With DFT-r2SCAN, we obtain for CsK2NbO4 (I-42m) a field gradient Vzz (O) of 0.91 ×10²¹ V/m², a field gradient's asymmetry (O) of 0.32, a quadrupole coupling size (O) of 0.563 MHz and a highest NQR line (O) of 0.166 MHz.
Calculations on Ce2MnN3 (Immm) with DFT-r2SCAN yield a field gradient Vzz (Mn) of -5.51 ×10²¹ V/m², a field gradient's asymmetry (Mn) of 0.74, a quadrupole coupling size (Mn) of 44.0 MHz and a highest NQR line (Mn) of 12.1 MHz.